When Ti₃SeCl₇ (space group No. 143) is calculated with r2SCAN+U+rVV10 shifted to the HSE06 gap, the index of refraction at 589 nm for light polarized perpendicular to the c-axis is 2.44 and the index of refraction for c-polarized light (589 nm) is 2.11.
When AgPd₈ (space group No. 139) is calculated with r²SCAN, the bulk modulus B is 171 GPa.
We ran r²SCAN on Ba2CuAl (space group Amm2) and found that its mean net atomic charge of Ba from Bader analysis is 1.02 e, its mean net atomic charge of Cu from Bader analysis is -1.71 e and its mean net atomic charge of Al from Bader analysis is -0.32 e.
When a film of tetragonal TiAl(001) on pyrite-type RuSe₂(100) is calculated with r2SCAN+rVV10 with HSE06 band edges (remark: this method failed a lab check: a barrier's change between two metals on one substrate), the Schottky barrier height for electrons is -0.16 eV and the Schottky barrier height for holes is 1.39 eV.
When YPb₂KBr₈ (space group No. 10) is calculated with r2SCAN+rVV10, the E(VB) − E(VB−1) is 0.03 eV.
We ran r²SCAN on WEuBa₂O₆ (space group No. 148) and found that its magnetisation μ_0M is 0.52 T and its spin polarization of the density of states at the Fermi level is 100 %.
When the (310) face of PtFe₈ (space group No. 139) (terminated by 3 Fe, with Fe₂Pt beneath) is calculated with r²SCAN, the surface energy is 2.4 J m⁻².
We ran r²SCAN on NbMgYCaO₆ (space group No. 4) and found that its shear modulus of elasticity is 86 GPa and its Young modulus is 218 GPa.
When Ga₃Pt₄TaY₂ (space group No. 115) is calculated with r²SCAN, the 11 component of the elastic stiffness tensor in Voigt notation is 160 GPa, the 12 component of the elastic stiffness tensor in Voigt notation is 140 GPa, the 13 component of the elastic stiffness tensor in Voigt notation is 141 GPa, the 33 component of the elastic stiffness tensor in Voigt notation is 215 GPa, the 44 component of the elastic stiffness tensor in Voigt notation is 41.3 GPa and the 66 component of the elastic stiffness tensor in Voigt notation is 66.0 GPa.
We ran HSE06 on Al_La-Hᵢ in hexagonal lanthanum sesquioxide (space group No. 164) and found that its binding energy (> 0 is attractive) for Fermi level at the host's own trapped hole's level is 0.42 eV, its binding energy (> 0 is attractive) for Fermi energy at mid-gap is 0.85 eV, its binding energy (> 0 is attractive) for Fermi energy at the conduction band edge is -0.17 eV and its binding energy (> 0 is attractive) for neutral pair from neutral constituents is 1.11 eV.
We ran r²SCAN on Sn₂Ga₄La₃ (space group No. 12) and found that its volume per atom is 26 Å3/atom.
When non-crystalline Al0.76Zr0.19Ti0.05Ox is calculated with r2SCAN+rVV10 (remark: a learned potential made the glass), the electronic dielectric constant is 3.34 and the ε_s is 11.7.
We ran r2SCAN, for the best-conducting or the mean polarisation on Hf2TiN (space group P63/mmc) (remark: above a zero of ε1 at 0.77 eV that is too damped to count) and found that its energy of the first plasmon for the polarisation of highest conductivity or averaged over polarisations is 15.99 eV.
When Pb5S2Te3 (space group C2/m) is calculated with LDA (remark: doubtful), the hole conductivity effective mass (directional harmonic mean) is 0.077 m_0.
When pyrite-type CdSe₂ is calculated with r2SCAN+rVV10, the first-neighbor distance r(Se–Se) is 2.37 angstrom and the d_NN(Cd–Se) is 2.81 angstrom.
We ran r²SCAN on GaAu₄ (space group No. 121) and found that its DOS near E_F (about ±0.2 eV) is 0.355 states/eV per atom.
When CrLiRbO₄ (space group No. 173) is calculated with r²SCAN, the shear modulus of elasticity is 16.3 GPa, the Young modulus is 42.0 GPa, the lateral contraction ratio ν is 0.29, the ρ is 3.02 g/cm^3, the B is 32.1 GPa and the universal anisotropy index (5G_V/G_R + K_V/K_R − 6) is 0.44.
When the (10-12) face of ZnNiLa (space group No. 189) (without spin polarization) is calculated with r²SCAN, the surface energy is 1.0 J m⁻².
We ran r²SCAN on hafnium disilicide (HfSi₂) (space group No. 63) (in the NbSi₂ lattice) and found that its lowest ω_opt(Γ) (< 0 if imaginary) is 132.3 cm-1.
When brannerite-type ZnV2O6 (space group C2/m) (-1% uniaxial strain along [001]) is calculated with r²SCAN, the average electron effective mass is 1.65 m_0.
When Fe₂HfP₂ (space group No. 139) is calculated with r²SCAN, the small-sphere absorption in water over the 400–700 nm range is 14 μm²/μm³ and the small-sphere absorption in water over the 700–1350 nm range is 6.3 μm²/μm³.
We ran r²SCAN on CdAu₃Rb₄ (space group No. 25) and found that its mean ε2 over 800–2500 nm (interband only, no Drude term) is 3.5.
We ran r2SCAN+rVV10 on the (10-10) face of IrRu (space group No. 164) (d_slab = 7.0 Å) and found that its DOS near E_F (about ±0.2 eV) is 1.153 states/eV per atom.
We ran r2SCAN+rVV10 on C₂₀H₂₆N₄O₆ (space group No. 2) and found that its n(N 2p) per atom summed over filled states is 3.9 and its DOS-weighted average of E − E_VBM over occupied N 2p states is -4.70 eV.
When Pd₃WTi₄ (space group No. 123) is calculated with r²SCAN, the largest on-site spin moment (sphere-integrated) is 0.67 μ_B.
We ran HSE06 on TcIrLi₄O₆ (space group No. 5) and found that its theoretical energy band gap is 1.9 eV.
We ran WC on K3Cu3P2 (space group R-3m) (at 4 GPa) and found that its lowest ω_opt(Γ) (< 0 if imaginary) is 105.1 cm-1.
When R-3m RbLuO2(10-11) on P42/mbc SeO2(100) is calculated with r2SCAN+rVV10, the interface separation energy is 0.73 J m⁻², the closest atomic contact across the interface is 1.72 angstrom and the potential step due to the interface dipole is -4.11 eV.
When W₃PN₂ (space group No. 155) is calculated with PET-OMAD-S (machine-learned potential), the bulk modulus B is 286 GPa.
When Ba2La2Cu2Ti2O11 (space group P4/mmm) is calculated with r²SCAN, the 11 component of the elastic stiffness tensor in Voigt notation is 296 GPa, the 12 component of the elastic stiffness tensor in Voigt notation is 115 GPa, the 13 component of the elastic stiffness tensor in Voigt notation is 85.4 GPa, the 33 component of the elastic stiffness tensor in Voigt notation is 193 GPa, the 44 component of the elastic stiffness tensor in Voigt notation is 71.4 GPa and the 66 component of the elastic stiffness tensor in Voigt notation is 110 GPa.
When GaPt₄La₂Sb₃ (space group No. 115) is calculated with r²SCAN, the N(E_F) is 0.37 per eV per atom.
We ran r²SCAN on Rh₆LaGe₃Sb (space group No. 187) and found that its bulk modulus B is 180 GPa.